{"compound": "Ca2EuAsCl3", "space_group": "P4/mmm", "method": "r2SCAN+rVV10", "magnitude of CQ(Eu) [MHz]": 409, "position of the highest-frequency peak in the europium NQR spectrum [MHz]": 123, "EFG Vzz (As) [×10²¹ V/m²]": -3.04, "EFG asymmetry parameter η at the As site": 0.00, "magnitude of CQ(As) [MHz]": 22.9, "position of the highest-frequency peak in the arsenic NQR spectrum [MHz]": 11.4}
{"compound": "YBaF₅", "space_group": "C2/c, No. 15", "system": "T = 300 K", "method": "r²SCAN", "phonon frequency below which 50% of the heat is carried for a grain size of 100 nm [cm^-1]": 65, "phonon frequency below which 90% of the heat is carried for a grain size of 100 nm [cm^-1]": 222}
{"compound": "C₁₂H₈AgN₅Te₃", "space_group": "C2, No. 5", "method": "r2SCAN+D3(BJ)", "effective mass of electrons [mₑ]": 2.30}
{"compound": "Zr5Ni4P4", "space_group": "I4/m", "method": "r²SCAN", "⟨q_Bader⟩(Zr) [e]": 1.27, "⟨q_Bader⟩(Ni) [e]": -0.13, "⟨q_Bader⟩(P) [e]": -1.46}
{"compound": "InMg₂CuS₄", "space_group": "I-42m, No. 121", "method": "r2SCAN with spin–orbit coupling", "intrinsic Seebeck coefficient at 900 K with DOS scattering [uV/K]": -765}
{"compound": "VRuO₄", "space_group": "P-42₁m, No. 113", "method": "r²SCAN", "average volume per atom [Å³ per atom]": 10.0}
{"compound": "ScCoP", "space_group": "Pnma", "method": "r2SCAN+rVV10", "D(E) averaged from about 0.4 eV below to about 0.4 eV above EF [states/eV per atom]": 0.657}
{"compound": "barium pyrovanadate (Ba₂V₂O₇)", "space_group": "P-1, No. 2", "system": "(001) surface plane, top layer O, then BaO₃, from the bulk band edges", "method": "HSE06", "valence band maximum below the vacuum level [eV]": 7.22}
{"compound": "InSc₂Te₂S₂", "space_group": "C2/m, No. 12", "method": "HSE06", "remark": "doubtful: it relaxed to a cell whose proportions differ from the given one's by over 8%", "D(E) averaged from about 0.4 eV below to about 0.4 eV above EF [states/eV per atom]": 0.147, "Sc₃Te₂S₂–In₃Te₂S₂ mixing energy (C2/m endmembers as reference) [meV per atom]": 1.907}
{"compound": "La3Zn", "space_group": "Immm", "method": "r²SCAN", "E_form [eV atom⁻¹]": -0.16}
{"compound": "AlNi₂Fe₂", "space_group": "R-3m, No. 166", "method": "r²SCAN", "theoretical density [g/cc]": 7.321, "average nearest-neighbor distance [Å]": 2.448, "a-axis lattice constant [Å]": 3.990, "c lattice constant [Å]": 12.64, "average distance from the Ni site to its 8 nearest neighbors [Å]": 2.466}
{"compound": "SnBaI₄", "space_group": "C2/m, No. 12", "method": "r2SCAN+rVV10", "energy above hull (E_hull) [meV per atom]": 66, "E_coh [eV atom⁻¹]": 3.16, "theoretical density [g/cc]": 4.60, "energy of formation including the spin-orbit interaction [eV atom⁻¹]": -1.225}
{"compound": "C₇H₈N₄S", "space_group": "P2₁, No. 4", "method": "GW (G0W0 from r2SCAN)", "computed band gap Eg [eV]": 4.92}
{"compound": "Y2SiO4(CO3)", "space_group": "P-1", "system": "(100) surface, ending in O over 2 O", "method": "r²SCAN", "position of filled surface states above the valence band edge [eV]": 0.21, "unoccupied surface-state depth (Ec − Ess) [eV]": 0.13, "average surface stress (fxx + fyy)/2 (positive in tension) [N/m]": 2.0}
{"compound": "MoCr2Mn2", "space_group": "I4/mmm", "method": "r2SCAN+rVV10", "E_form [eV atom⁻¹]": 0.09}
{"compound": "Sr2CoRhSi2", "space_group": "P-4m2", "method": "r2SCAN+rVV10", "relaxation strain of the exfoliated layer [%]": 0.0, "bulk interlayer spacing [Å]": 8.91, "closest atomic contact between neighboring layers [Å]": 4.48}
{"compound": "amorphous W51Y20Pd17Al12", "method": "r²SCAN", "remark": "a learned potential made the glass; the alloy has partly unmixed; not converged", "thermoelectric power (TEP) at 300 K [uV/K]": 1.9}
{"compound": "monolayer GeS on TaN(110)", "method": "r2SCAN+rVV10", "remark": "the sheet didn't stay whole", "rigid work of separation [J/m²]": 3.02, "interlayer spacing at the contact [Å]": 2.15, "contact work function [eV]": 4.59, "ΔE_vac on adding the sheet [eV]": -0.431}
{"compound": "Ca2SnO4", "space_group": "P42/ncm", "method": "r²SCAN", "E_form [eV atom⁻¹]": -2.66}
{"compound": "GdKCs₂At₆", "space_group": "Fm-3m, No. 225", "method": "r2SCAN+rVV10", "E_form [eV atom⁻¹]": -1.43}
{"compound": "KNaCo2Cl6", "space_group": "C2/c", "method": "r2SCAN+U+rVV10", "max. atomic-sphere spin moment ms [μB]": 2.57, "mean spin-splitting energy over the uppermost 1 eV of the occupied bands [eV]": 0.025, "splitting between spin-up and spin-down bands averaged over the bottom 1 eV of empty states [eV]": 0.006}
{"compound": "In₂Ba₂As₂P", "space_group": "C2/m, No. 12", "method": "r2SCAN+rVV10", "Ba 5d partial density of states at the Fermi level per eV per Ba atom": 0.13, "In 5s partial density of states at the Fermi level per eV per In atom": 0.071, "In 5p partial density of states at the Fermi level per eV per In atom": 0.20, "As 4s partial density of states at the Fermi level per eV per As atom": 0.004, "As 4p partial density of states at the Fermi level per eV per As atom": 0.51, "P 3p partial density of states at the Fermi level per eV per P atom": 0.41}
{"compound": "SnNbMn₂", "space_group": "Fm-3m, No. 225", "system": "j: 0.84, double counting: fixed, bands: r2scan, kelvin: 600", "method": "r2SCAN+DMFT at 600 K with J = 0.84 eV and a fixed double counting", "DMFT magnetic-ion character of the band-edge states (lesser of the two edge values, 0 if there is no gap or a broad band defines it) [%]": 0.00}
{"compound": "cubic CoSi₂(110)/tetragonal Pt₂Si(101) junction, coincidence cell 3", "method": "r2SCAN+rVV10", "W_sep [J/m²]": 3.02, "shortest interfacial contact distance [Å]": 2.33, "contact potential difference [eV]": -0.0326}
{"compound": "Sr₂Si₅N₈", "space_group": "Pmn2₁, No. 31", "method": "r²SCAN", "Kurtz–Perry effective second-harmonic generation coefficient dKP [pm/V]": 1.35, "largest nonlinear optical coefficient d with fundamental and second harmonic polarised in the same direction [pm/V]": 2.02, "Miller δ [pm/V]": 0.039}
{"compound": "hexagonal zirconium monophosphide", "method": "r²SCAN", "E_form [eV atom⁻¹]": -1.56}
{"compound": "InCdSbSe", "space_group": "R3m, No. 160", "method": "r2SCAN+rVV10", "K/μ": 2.57, "compressional wave velocity [km/s]": 3.61, "transverse elastic wave velocity vt [km/s]": 1.83, "average sound velocity [km/s]": 2.05, "θD [K]": 193, "κL,min [W/m-K]": 0.40}
{"compound": "Be3N2", "space_group": "Ia-3", "method": "a fit to the RPA's screening (on r2SCAN's bands)", "screening parameter μ [Å⁻¹]": 1.48}
{"compound": "Zn₄CdMgSe₆", "space_group": "P3m1, No. 156", "system": "-0.75% uniaxial deformation along [1-100]", "method": "MS-PBEl", "harmonic mean of the directional hole effective masses [mₑ]": 0.429}
{"compound": "Al₃Cu₂NiScY₂", "space_group": "Amm2, No. 38", "method": "LDA", "D(E) averaged from about 0.2 eV below to about 0.2 eV above EF [states/eV per atom]": 0.799}
{"compound": "La4Au2N", "space_group": "I4/mmm", "method": "r²SCAN", "La 5d partial density of states at the Fermi level per eV per La atom": 1.01, "La 4f partial density of states at the Fermi level per eV per La atom": 0.075, "Au 5d partial density of states at the Fermi level per eV per Au atom": 0.086, "N 2p partial density of states at the Fermi level per eV per N atom": 0.044}
{"compound": "ZnAg₂Mg₄", "space_group": "R-3m, No. 166", "method": "r²SCAN", "free-carrier plasma energy without interband screening [eV]": 6.74, "lowest of the three principal unscreened plasma energies [eV]": 6.32, "lowest-energy plasmon [eV]": 9.61, "quasi-static Q_LSPR (−ε1/ε2) at 633 nm": 0.66, "fraction of incident sunlight absorbed by an opaque specimen [%]": 20, "luminous transmittance T_lum for a 10 nm thin film [%]": 18}